Computed values

We ran PBE on intermetallic MnCoNi₂ (space group Pmmm) (remark: doubtful; another spin order may be lower) and found that its magnetic moment is 6.17 μB per formula unit. When NiAs-type chromium monotelluride (space group P6₃/mmc) is calculated with AM05 (remark: not the ground state), the total spin moment per formula unit is 0.00 μB. We ran r2SCAN on the sodium cobalt chromium oxide Na₂CoCrO₄ (space group C2/c) and found that its total spin moment per formula unit is 0.00 μB. When NiPt4Zn3 (space group I4/mmm) is calculated with r2SCAN, the net moment is 0.00 μB/formula unit. When Na₇O₂(PO₄) (space group P2₁) is calculated with r2SCAN, the net magnetic moment per formula unit is 0.00 μB. We ran PBEsol on the osmium cobalt germanide Os₂CoGe (space group F-43m) (remark: another spin order may be lower) and found that its net magnetic moment is 1.76 μB per formula unit. When intermetallic Ru₃Al₂ (space group I4/mmm) is calculated with r2SCAN (remark: the magnetic order is undecided), the net moment is 0.00 μB/formula unit. We ran PBEsol on MnCo10Ni (space group Pmm2) (remark: doubtful; another spin order may be lower) and found that its net moment per formula unit is 13.56 μB.